Compound; Symmetry; Theory; Result
Cs2GaBr5; I4mm; r2SCAN+rVV10; "quadrupole coupling size (Ga) 7.57 MHz; highest NQR line (Ga) 3.78 MHz"
Rb2Sc2As2O; I4/mmm; r2SCAN+rVV10; "quadrupole coupling size (Sc) 13.5 MHz; highest NQR line (Sc) 2.66 MHz; field gradient Vzz (As) -0.38 ×10²¹ V/m²; field gradient's asymmetry (As) 0.00; quadrupole coupling size (As) 2.84 MHz; highest NQR line (As) 1.42 MHz"
SbSc2Se; #187; DFT (r2SCAN); "quadrupole coupling size (Sb) 11.4 MHz; highest NQR line (Sb) 3.42 MHz; field gradient Vzz (Se) -0.40 ×10²¹ V/m²; field gradient's asymmetry (Se) 0.00"
Rb5Nb2S4Br9; Immm; r2SCAN+rVV10; "quadrupole coupling size (S) 31.1 MHz; highest NQR line (S) 15.7 MHz"
Rb2CuBr2Cl2; Cmce; r2SCAN+U+rVV10; "quadrupole coupling size (Cu) 60.2 MHz; highest NQR line (Cu) 30.1 MHz; field gradient Vzz (Br) 25.3 ×10²¹ V/m²; field gradient's asymmetry (Br) 0.15; quadrupole coupling size (Br) 189 MHz; highest NQR line (Br) 94.7 MHz"
YNiPdGe2; I-4m2; DFT (r2SCAN); "quadrupole coupling size (Ge) 27.7 MHz; highest NQR line (Ge) 4.61 MHz"
calcium zinc antimonide Ca5Zn2Sb; #140; DFT (r2SCAN); "quadrupole coupling size (Sb) 51.5 MHz; highest NQR line (Sb) 15.4 MHz"
chromium molybdenum sulfide CrMoS4; #187; r2SCAN+rVV10; "quadrupole coupling size (Mo) 3.97 MHz; highest NQR line (Mo) 1.19 MHz"
BrClLiRb; #63; r2SCAN+rVV10; "quadrupole coupling size (Li) 0.0070 MHz; highest NQR line (Li) 0.0036 MHz; field gradient Vzz (Br) 5.66 ×10²¹ V/m²; field gradient's asymmetry (Br) 0.51; quadrupole coupling size (Br) 42.2 MHz; highest NQR line (Br) 22.0 MHz"
TiV2Ni; P4mm; DFT (r2SCAN); "quadrupole coupling size (Ni) 8.25 MHz; highest NQR line (Ni) 4.12 MHz"
hafnium zinc carbide Hf2ZnC; #166; DFT (r2SCAN); "quadrupole coupling size (Zn) 27.6 MHz; highest NQR line (Zn) 8.29 MHz; field gradient Vzz (C) 0.18 ×10²¹ V/m²; field gradient's asymmetry (C) 0.00"
calcium copper gold silicide Ca2CuAu4Si3; #115; DFT (r2SCAN); "quadrupole coupling size (Cu) 16.0 MHz; highest NQR line (Cu) 7.99 MHz"
C12H12F3NO3S; #1; r2SCAN+rVV10; "quadrupole coupling size (S) 11.3 MHz; highest NQR line (S) 5.66 MHz"
Ti6AlBi intermetallic; #38; DFT (r2SCAN); "quadrupole coupling size (Bi) 99.8 MHz; highest NQR line (Bi) 16.4 MHz"
LaPdAuIn intermetallic; #160; DFT (r2SCAN); "quadrupole coupling size (Pd) 197 MHz; highest NQR line (Pd) 59.0 MHz; field gradient Vzz (In) 17.2 ×10²¹ V/m²; field gradient's asymmetry (In) 0.00; quadrupole coupling size (In) 321 MHz; highest NQR line (In) 53.6 MHz"
magnesium cobalt fluoride MgCoF5; #14; r2SCAN+U; "quadrupole coupling size (Co) 208 MHz; highest NQR line (Co) 43.0 MHz"